Calculated properties

Within r2SCAN+SOC, Cs2 H5 Na3 (C2/m) is found to have a volume of the conventional unit cell of 411.7 Å³ and a number of formula units Z of 2. Within PBE+D3(BJ), Br2 O2 Pb1 Zr1 (P4mm) is found to have a cell volume V of 122.8 Å³ and a number of formula units Z of 1. Within PET-OMat-S (machine-learned potential), Ni3 Pd1 (P63/mmc) is found to have a cell volume V of 96.19 Å³, a number of formula units Z of 2 and a volume per atom of 12.02 Å³. Within PBE, orthorhombic NdFeO3 is found to have a volume of the unit cell (Z = 4) of 242.2 Å³ and a volume per atom of 12.11 Å³. Within r2SCAN, MgRh2Bi4 (R-3m) is found to have a unit cell volume (hexagonal axes, 21 atoms) of 513.3 Å³. pyrite-type PbO2 (Pa-3) was studied in LDA, where its unit cell volume (Z = 4) equals 156.0 Å³ and its volume per atom equals 13.00 Å³. Within PBE, Pt1 Se1 Sn1 (R3) is found to have a unit-cell volume (hexagonal axes) of 773.6 Å³ and a number of formula units Z of 12. La4CuPtO8 (Cmmm) was studied in PBEsol, where its volume of the conventional unit cell (28 atoms) equals 401.2 Å³ and its volume per atom equals 14.33 Å³. Within SevenNet-l3i5 (machine-learned potential), ScAu2 (I4/mmm) is found to have a volume of the unit cell of 112.9 Å³ and a number of formula units Z of 2. Within r2SCAN, Ag2 Au2 Ta3 (I4/mmm) is found to have a unit cell volume of 245.0 Å³ and a number of atoms in the cell of 14. Within r2SCAN+rVV10, B1 Co1 La2 Na1 Zn1 (P4/nmm) is found to have a unit cell volume of 280.4 Å³ and a number of formula units Z of 2. Cd1 Hg1 S2 (R-3m) was studied in PET-OMAD-S (machine-learned potential), where its unit cell volume (hexagonal axes) equals 240.0 Å³, its number of formula units Z equals 3 and its volume per atom equals 20.00 Å³. AlB2N2P (P3m1) was studied in r2SCAN+D4, where its cell volume (Z = 1) equals 54.65 Å³ and its volume per atom equals 9.108 Å³. Within PBEsol, Al1 In3 P3 Sb1 (Cm) is found to have a cell volume V of 416.1 Å³ and a number of atoms in the cell of 16. Cu5 Ta3 (P-6m2) was studied in SevenNet-0 (machine-learned potential), where its unit cell volume equals 117.1 Å³ and its number of atoms in the cell equals 8. NaYS4 (P4/nbm) was studied in r2SCAN, where its unit cell volume (12 atoms) equals 249.4 Å³.